Task: estimate the DFT (r2SCAN) result for cubic cadmium(II) telluride.
Answer: cell volume 282.6 Å³ and number of formula units Z 4

Task: estimate the MACE-MPA-0 (machine-learned potential) result for Hf7NbC2N2 (Pmm2, No. 25).
Answer: cell volume 188.5 Å³ and number of formula units Z 1